compound & space group & case & theory & result \\
\hline
CaNi$_5$Ga$_2$ & Immm & - & r²SCAN & unscreened Drude plasma frequency ħω_p 4.00 eV; unscreened plasma energy (minimum over polarisation directions) 2.88 eV; energy of the lowest plasmon mode 13.62 eV; −ε$_1$/ε$_2$ at 633 nm 0.43; solar absorptance α$_s$ (opaque) 36 %; VLT (10 nm film) 25 % \\
Ca$_3$PbS$_4$ & P4/mmm & at 8 GPa & DD-RSH-CAM & calculated min. direct gap 1.448 eV \\
Y2Se2S & Immm & at 300 K & r2SCAN+rVV10 & κ$_{ph}$ ∥ a 11 W/(m·K); b-axis lattice thermal conductivity 9.5 W/(m·K); lattice thermal conductivity along the c axis 4.5 W/(m·K) \\
Co$_2$Ir$_6$Ga & P4$_2$/mnm & - & r²SCAN & saturation magnetization 0.47 T; P(E$_F$) 3 % \\